Simulation summary

r²SCAN predicts that monoclinic CrNi3B4 (Pm, monoclinic) has a unit cell volume (8 atoms) of 64.08 Å³ and a volume per atom of 8.010 Å³.
GGA-PBEsol gives Ni2CuAl4 (I4/mmm) a volume of the unit cell (Z = 2) of 187.3 Å³ and a volume per atom of 13.38 Å³.
GGA-PBEsol gives L12 ScAl3 a cell volume (4 atoms) of 67.60 Å³.
HISS gives orthorhombic Ni2SeO (Fmmm, orthorhombic) a unit cell volume of 441.7 Å³ and a number of atoms in the cell of 32.
r²SCAN+rVV10 predicts that cubic perovskite RbPaO3 has a cell volume V of 83.40 Å³ and a number of formula units Z of 1.
PET-OMat-S (machine-learned potential) gives tetragonal Fe3Co4Si (I4/mmm, tetragonal) a unit cell volume (16 atoms) of 180.8 Å³.
PET-MAD-S 1.6+D3(BJ) (machine-learned potential) gives cubic Kr (Fm-3m, cubic) a conventional cell volume of 188.6 Å³, a number of atoms in the cell of 4 and a volume per atom of 47.15 Å³.
r²SCAN predicts that orthorhombic BiHf8Zr7O32 (Cmm2, orthorhombic) has a unit cell volume of 2185 Å³, a number of formula units Z of 4 and a volume per atom of 11.38 Å³.
PBE+D3(BJ) gives monoclinic NbSSe (Cm, monoclinic) a volume of the unit cell of 237.3 Å³, a number of formula units Z of 4 and a volume per atom of 19.78 Å³.
r²SCAN predicts that CdCr2S4 thiospinel has a conventional cell volume (Z = 8) of 1088 Å³ and a volume per atom of 19.42 Å³.
GGA-PBEsol gives PtNiCu3 (R3m) a unit cell volume (hexagonal axes) of 181.9 Å³ and a number of formula units Z of 3.
PET-OMAD-S (machine-learned potential) gives Ca4PBiBr2 (P2/m) a unit cell volume (8 atoms) of 231.4 Å³.
SevenNet-l3i5 (machine-learned potential) gives monoclinic Sr2YAgSe4 (P2/m, monoclinic) a volume of the conventional unit cell of 221.5 Å³, a number of atoms in the cell of 8 and a volume per atom of 27.68 Å³.
GGA-PBE gives orthorhombic Cr2Ni6As3 (Pmmn, orthorhombic) a unit cell volume (Z = 2) of 277.6 Å³.
r²SCAN+rVV10 predicts that triclinic Cs12TiPb5Sn3S4 (P1, triclinic) has a cell volume V of 1110 Å³ and a number of atoms in the cell of 25.
r²SCAN+rVV10 gives monoclinic C5FeO5 (C2/c, monoclinic) a cell volume of 648.0 Å³, a number of formula units Z of 4 and a volume per atom of 14.73 Å³.
GGA-PBEsol gives orthorhombic Ca3MnCuO5 (Imm2, orthorhombic) a unit cell volume of 240.4 Å³ and a number of formula units Z of 2.
PBE+D3(BJ) gives monoclinic ZrTiAs2Br2 (P2/m, monoclinic) a unit cell volume of 136.2 Å³ and a number of atoms in the cell of 6.
r²SCAN gives orthorhombic Cu2InAlSe4 (Fmm2, orthorhombic) a cell volume of 735.9 Å³ and a number of formula units Z of 4.
r²SCAN+rVV10 gives monoclinic Sn4SeBr6 (Cm, monoclinic) a unit cell volume (Z = 2) of 673.6 Å³ and a volume per atom of 30.62 Å³.
r²SCAN+U predicts that Ni2GaO4 (Fd-3m) has a volume of the conventional unit cell of 556.1 Å³ and a number of atoms in the cell of 56.
PET-OMat-S (machine-learned potential) predicts that tetragonal Y2Pd2Pb (P4/mbm, tetragonal) has a cell volume V of 228.5 Å³ and a number of atoms in the cell of 10.
PET-MAD-S 1.6 (machine-learned potential) gives trigonal Be4CdZn3S8 (P3m1, trigonal) a unit cell volume of 281.6 Å³ and a number of atoms in the cell of 16.
GGA-PBEsol predicts that cubic TiMnIrGe (F-43m, cubic) has a conventional cell volume (Z = 4) of 209.6 Å³.